| compound | space group | functional | result |
|---|---|---|---|
| trigonal SnPdTe₃Se | P3m1 | MACE-MPA-0 (machine-learned potential) | volume of the unit cell 160.0 Å³; number of formula units Z 1 |
| rhombohedral LuGaAl₂O₆ | R3 | revPBE+D3(BJ) | unit cell volume (hexagonal axes, Z = 3) 300.3 Å³; volume per atom 10.01 Å³ |
| orthorhombic Al₂PAs | Pmn2₁ | GFN1-xTB (tight binding) | unit-cell volume 171.6 Å³; number of formula units Z 2 |
| CoGe2 | C2/m | r2SCAN meta-GGA | unit-cell volume (12 atoms) 171.2 Å³ |
| orthorhombic Sc₂Si | Pnma | r2SCAN meta-GGA | cell volume 245.4 Å³; number of formula units Z 4 |
| rhombohedral K₂Li₂BaBi₂ | R-3m | HSE06+D3 | unit-cell volume (hexagonal axes, 21 atoms) 660.7 Å³ |
| simple cubic antimony | - | PET-MAD-S 1.6 (machine-learned potential) | unit cell volume 29.27 Å³; number of atoms in the cell 1; volume per atom 29.27 Å³ |
| TiS3 | P21/m | BEEF-vdW | cell volume 159.7 Å³; number of atoms in the cell 8 |